DD-RSH-CAM predicts that F substituting for Te (F_Te) in tetragonal ordered BeTe0.5Se0.5 (space group No. 122) (remark: further charges may be stable) has a transition level above valence band (+1/-1) of 2.44 eV and a transition level below conduction band (+1/-1) of 0.83 eV.

hybrid DFT (HSE06) gives a H interstitial (H_i) in monoclinic Cu2SiS3 a transition level above valence band (+1/-1) of 0.89 eV and a transition level below conduction band (+1/-1) of 1.56 eV.

DFT (r2SCAN) predicts that a Nb–N defect pair (Nb_Zr–N_O) in baddeleyite (zirconia) (remark: N_O–Nb_Zr(+6) may not be converged; N_O–Nb_Zr(+5) may not be converged) has a transition level above valence band (+6/+5) of 0.12 eV.

hybrid DFT (HSE06) predicts that a Si–Si defect pair (Si_As–Si_As) in cubic boron arsenide (space group No. 216) has a transition level above valence band (-1/-2) of 0.37 eV and a transition level below conduction band (-1/-2) of 1.45 eV.

r2SCAN with HSE06 band edges predicts that F substituting for O (F_O) in trigonal Ti2SnO6 (space group No. 162) (remark: further charges may be stable) has a transition level above valence band (+1/0) of 3.47 eV and a transition level below conduction band (+1/0) of 0.01 eV.

DFT (r2SCAN) gives a W–Ca defect pair (W_Hf–Ca_Hf) in baddeleyite-type hafnium oxide a transition level above valence band (0/-1) of 2.73 eV, a transition level above valence band (-1/-2) of 3.29 eV and a transition level above valence band (-2/-3) of 4.67 eV.

hybrid DFT (HSE06) gives Te on Hg's site in HgZn2Te3 (space group Cc) (remark: further charges may be stable) a transition level above valence band (+2/+1) of 0.10 eV, a transition level below conduction band (+2/+1) of 1.34 eV, a transition level above valence band (+1/0) of 0.36 eV, a transition level below conduction band (+1/0) of 1.08 eV, a transition level above valence band (0/-2) of 1.23 eV and a transition level below conduction band (0/-2) of 0.21 eV.

DD-RSH-CAM gives N substituting for O (N_O) in triclinic C16H13ClO2S (space group No. 2) (lattice site 2i, frac. coords [0.16, 0.33, 0.49]) a transition level above valence band (0/-1) of 2.18 eV and a transition level below conduction band (0/-1) of 2.53 eV.

r2SCAN with HSE06 band edges predicts that a S vacancy (V_S) in tetragonal ordered MgSe0.2S0.8 (space group No. 139) (at (0, 0, 0.1) on a 4e lattice site) (remark: further charges may be stable) has a transition level above valence band (+2/+1) of 2.23 eV, a transition level below conduction band (+2/+1) of 1.28 eV, a transition level above valence band (+1/0) of 2.63 eV and a transition level below conduction band (+1/0) of 0.88 eV.

hybrid DFT (HSE06) predicts that P substituting for Cr (P_Cr) in scheelite-type strontium chromate (remark: further charges may be stable) has a transition level above valence band (0/-1) of 1.36 eV and a transition level below conduction band (0/-1) of 2.49 eV.

r2SCAN+rVV10 with HSE06 band edges gives C substituting for Sb (C_Sb) in rhombohedral CdGaSbS (space group No. 160) a transition level above valence band (0/-1) of 0.03 eV and a transition level below conduction band (0/-1) of 0.88 eV.

r2SCAN+rVV10 with HSE06 band edges predicts that As on Te's site in Rb2Te3 (space group Pnma) (site 4c at 0.38 0.25 0.17) has a transition level above valence band (+1/0) of 0.11 eV, a transition level below conduction band (+1/0) of 1.28 eV, a transition level above valence band (0/-1) of 0.99 eV and a transition level below conduction band (0/-1) of 0.39 eV.

PBE0 gives a Sn–Mg defect pair (Sn_Zn–Mg_Zn) in zinc oxide (ZnO) a transition level above valence band (+2/+1) of 2.71 eV.

r2SCAN with HSE06 band edges predicts that a P vacancy (V_P) in monoclinic magnesium tetraphosphide (MgP4) (space group No. 14) (at (0.4, 0.61, 0.1) on a 4e lattice site) has a transition level above valence band (+1/0) of 0.63 eV, a transition level below conduction band (+1/0) of 0.58 eV, a transition level above valence band (0/-1) of 0.88 eV and a transition level below conduction band (0/-1) of 0.33 eV.

r2SCAN with HSE06 band edges predicts that F substituting for O (F_O) in monoclinic Al2Si2O7 (space group No. 12) (Wyckoff 2c, x = 0, y = 0, z = 0.5) (remark: further charges may be stable; The perfect crystal gains by a distortion that a defect or a carrier set off in another calculation, so it is probably unstable at 0 K, and these numbers are for the undistorted form) has a transition level above valence band (+1/-1) of 5.27 eV and a transition level below conduction band (+1/-1) of 2.03 eV.

hybrid DFT (HSE06) predicts that Se on Si's site next to Se on Si's site in diamond cubic Si (space group Fd-3m) has a transition level above valence band (+2/+1) of 0.76 eV, a transition level below conduction band (+2/+1) of 0.38 eV, a transition level above valence band (+1/0) of 1.00 eV and a transition level below conduction band (+1/0) of 0.14 eV.

r2SCAN with HSE06 band edges predicts that an As-on-S antisite (As_S) in rhombohedral ZnGa4As4S (space group No. 160) has a transition level above valence band (0/-1) of 0.04 eV and a transition level below conduction band (0/-1) of 1.39 eV.

hybrid DFT (HSE06) gives Nb on Y's site in amorphous Y2O3 (mean over sites) (remark: this method failed its lab check; a learned potential made the glass) a transition level above valence band (+1/-1) of 4.45 eV and a transition level below conduction band (+1/-1) of 0.75 eV.

DD-RSH-CAM gives a H interstitial (H_i) in monoclinic AuInS (space group No. 14) a transition level above valence band (+1/0) of 1.29 eV, a transition level below conduction band (+1/0) of 0.02 eV, a transition level above valence band (0/-1) of 1.30 eV and a transition level below conduction band (0/-1) of 0.00 eV.

hybrid DFT (HSE06) predicts that a Hf–Hf defect pair (Hf_Si–Hf_Si) in alpha-quartz silica has a transition level above valence band (+1/0) of 0.58 eV, a transition level below conduction band (+1/0) of 7.20 eV, a transition level above valence band (0/-1) of 7.12 eV and a transition level below conduction band (0/-1) of 0.66 eV.

DD-RSH-CAM predicts that a F interstitial (F_i) in rhombohedral iridium trifluoride (IrF3) (space group No. 167) has a transition level above valence band (+1/0) of 0.21 eV, a transition level below conduction band (+1/0) of 4.73 eV, a transition level above valence band (0/-1) of 2.25 eV and a transition level below conduction band (0/-1) of 2.69 eV.

r2SCAN+rVV10 with HSE06 band edges gives Be vacancy in Ag2BeSnSe4 (space group I-42m) a transition level above valence band (0/-1) of 0.13 eV, a transition level below conduction band (0/-1) of 0.59 eV, a transition level above valence band (-1/-2) of 0.47 eV and a transition level below conduction band (-1/-2) of 0.25 eV.

r2SCAN with HSE06 band edges predicts that N substituting for S (N_S) in orthorhombic TlTaS3 (space group No. 62) (Wyckoff 4c, x = 0.48, y = 0.25, z = 0.1) (remark: further charges may be stable) has a transition level above valence band (0/-1) of 0.06 eV and a transition level below conduction band (0/-1) of 1.03 eV.

hybrid DFT (HSE06) gives Al substituting for Ge (Al_Ge) in monoclinic Cu2CdGeSe2S2 (space group No. 5) a transition level above valence band (0/-1) of 0.05 eV and a transition level below conduction band (0/-1) of 1.15 eV.

hybrid DFT (HSE06) gives a Te vacancy (V_Te) in tetragonal AgMg2AlTe4 (space group No. 121) a transition level above valence band (+2/0) of 0.98 eV, a transition level below conduction band (+2/0) of 1.69 eV, a transition level above valence band (0/-1) of 1.95 eV, a transition level below conduction band (0/-1) of 0.72 eV, a transition level above valence band (-1/-2) of 2.45 eV and a transition level below conduction band (-1/-2) of 0.22 eV.